[r²SCAN] Rb3Ca2TaO6 (space group C2/m): unit cell volume (24 atoms) = 383.8 Å³
[rev-vdW-DF2] Zr2Sn3S5Se5 (space group P3m1): volume of the conventional unit cell (15 atoms) = 367.3 Å³
[r2SCAN+rVV10] YSe2F (space group Pmmm, No. 47): unit-cell volume = 179.4 Å³, number of atoms in the cell = 8
[GGA-PBE] Mg3BeB5 (space group P-62m): conventional cell volume (Z = 1) = 91.89 Å³, volume per atom = 10.21 Å³
[r²SCAN] KNiPtGe2 (space group F222, No. 22): cell volume = 431.2 Å³, number of formula units Z = 4
[GGA-PBEsol] SnPbCl4 (space group P-1, No. 2): cell volume (Z = 2) = 340.5 Å³
[rev-vdW-DF2] ordered W0.25Mo0.75Se0.5Te1.5 (space group P-6m2, No. 187): cell volume V = 289.2 Å³, number of atoms in the cell = 12, volume per atom = 24.10 Å³
[PBE+D3] Cs2Hg3I8 (space group Cm, No. 8): cell volume V = 1163 Å³, number of atoms in the cell = 26, volume per atom = 44.74 Å³
[r²SCAN] Mn2CoPt (space group P4/mmm, No. 123): cell volume (4 atoms) = 53.20 Å³, volume per atom = 13.30 Å³
[r2SCAN+rVV10] NiAlSi2 (space group R-3m, No. 166): volume of the conventional unit cell (hexagonal axes, Z = 36) = 2177 Å³
[GGA-PBE] D022 vanadium trialuminide: volume of the conventional unit cell = 118.4 Å³, number of formula units Z = 2, volume per atom = 14.80 Å³
[r2SCAN+rVV10] SNF (space group P-42_1c, No. 114): unit-cell volume = 339.1 Å³, number of atoms in the cell = 24